DFT results

Q: What does r2SCAN+rVV10 and r2SCAN give for Ca₂OSb₂Sr₂ (space group I4/mmm)?
A: The electron Frohlich coupling is 0.888, the electron polaron binding is 25 meV, the electron polaron mass is 0.26 m_e, the hole Frohlich coupling is 1.19, the hole polaron binding is 33 meV and the hole polaron mass is 0.51 m_e.

Q: What does r²SCAN give for barium scandium fluoride (Ba₃Sc₂F₁₂) (space group P4/mbm)?
A: The electron Frohlich coupling is 15.4, the hole Frohlich coupling is 12.0 and the mean longitudinal polar phonon is 44 meV.

Q: What does r²SCAN give for cadmium sulfate (space group Cmcm)?
A: The electron Frohlich coupling is 3.51, the electron polaron binding is 138 meV, the electron polaron mass is 0.97 m_e, the hole Frohlich coupling is 6.76 and the mean longitudinal polar phonon is 37 meV.

Q: What does r²SCAN give for barium bismuth oxide (Ba₂Bi₂O₅) (space group P2₁/c)?
A: The electron Frohlich coupling is 2.61, the electron polaron binding is 114 meV, the electron polaron mass is 1.0 m_e, the hole Frohlich coupling is 4.25, the hole polaron binding is 190 meV and the hole polaron mass is 4.6 m_e.